First-principles data

We ran r2SCAN on trigonal In4Ge3Se5I2 in P3m1, no. 156 (element: Ge) and found that its mean screening shift of the Ge 3d5/2 core level is 0.29 eV.